Crystal; Symmetry; Functional; Result
antiperovskite La3InO; Pm-3m; r2SCAN+D4; "unit cell volume 130.4 Å³; number of formula units Z 1; volume per atom 26.09 Å³"
SrNi₄Sn₂; I4/mcm, no. 140; r2SCAN+rVV10; "unit cell volume 468.4 Å³; number of atoms in the cell 28"
ScPtCu2; Pmmn; r2SCAN meta-GGA; unit cell volume (Z = 2) 116.6 Å³
AgPtCuAl₅; Cmcm, no. 63; EAM (force field); unit cell volume (Z = 4) 498.2 Å³
PbV₂O₆; C222, no. 21; N12; "unit cell volume 806.4 Å³; number of formula units Z 6"
Ti₃TaC₂N₂; R-3m, no. 166; GGA-PBEsol; unit cell volume (hexagonal axes, Z = 3) 237.6 Å³
alpha-quartz GeO₂; P3₂21, no. 154; GGA-PBE; "unit cell volume 128.5 Å³; number of atoms in the cell 9"
MoCu₂Al; P2/m, no. 10; SevenNet-l3i5 (machine-learned potential); "unit cell volume 55.47 Å³; number of formula units Z 1; volume per atom 13.87 Å³"
LaMnCuGa₂; I-4m2, no. 119; r2SCAN meta-GGA; unit cell volume (Z = 2) 193.7 Å³
Sb₄Se₄TeS; P2/m, no. 10; vdW-DF2; "unit cell volume 314.7 Å³; number of atoms in the cell 10; volume per atom 31.47 Å³"
Li₂In₂SiS₆; Cc, no. 9; MS2; "unit cell volume 974.2 Å³; number of formula units Z 4"
Ni₂CuIn₄; I4/mmm, no. 139; r2SCAN meta-GGA; unit cell volume (Z = 2) 243.8 Å³
Al₂O₃; Pna2₁, no. 33; r2SCAN meta-GGA; unit cell volume (40 atoms) 359.2 Å³
rhombohedral BiI₃; -; PBE+D3; "unit cell volume (hexagonal axes) 1012 Å³; number of atoms in the cell 24; volume per atom 42.16 Å³"
PbNd₃Sn₃TaO₁₄; P2₁, no. 4; r2SCAN meta-GGA; unit cell volume (44 atoms) 601.9 Å³
SrCu₉Si₄; I4/mcm, no. 140; r2SCAN meta-GGA; "unit cell volume 754.3 Å³; number of formula units Z 4; volume per atom 13.47 Å³"
TaTi₂Mo₅; I4/mmm, no. 139; PET-OMat-S (machine-learned potential); "unit cell volume 256.6 Å³; number of formula units Z 2; volume per atom 16.04 Å³"
LiPd3Al; Cmcm; r2SCAN meta-GGA; unit cell volume (20 atoms) 273.0 Å³
KNa₂LaI₆; R3, no. 146; WC; "unit cell volume (hexagonal axes) 1258 Å³; number of formula units Z 3; volume per atom 41.95 Å³"
Mn₂P₅O₁₆; P2/c, no. 13; r2SCAN+U; "unit cell volume 612.3 Å³; number of atoms in the cell 46"
AuI; P4₂/ncm, no. 138; r2SCANh; "unit cell volume 281.3 Å³; number of formula units Z 4"
IrSnAs; Pmn2₁, no. 31; DFT-LDA; "unit cell volume 112.0 Å³; number of atoms in the cell 6"
AlSb; -; DFT-LDA; "unit cell volume 227.7 Å³; number of formula units Z 4; volume per atom 28.46 Å³"
rock-salt KBr; -; GGA-PBEsol; unit cell volume (Z = 4) 281.7 Å³